At the HSE level, monoclinic Li2ScPuSe4 [P2/m] shows a computed Eg^dir of 1.41 eV.

At the HSE level, CsLi2Cd2Cl7 [I4/mmm] shows a computed Eg^dir of 4.38 eV and a computed Eg (with SOC) of 3.91 eV.

In experiments on Sb2Se3 (Pnma), the smallest direct gap is 1.17 eV (orthorhombic, 298 K) and the band gap is 1.2 eV (orthorhombic). According to GW (G₀W₀@r2SCAN), orthorhombic antimony selenide has a computed Eg^dir of 1.49 eV, a quasiparticle renormalization factor Z at the VBM of 0.76, a QP weight at the CBM of 0.78, a computed Eg (with SOC) of 1.37 eV and a computed min. direct gap (incl. SOC) of 1.39 eV.

At the HSE level, monoclinic Ge2Br3F [C2/m] shows a computed Eg^dir of 3.38 eV and a computed Eg (with SOC) of 3.24 eV.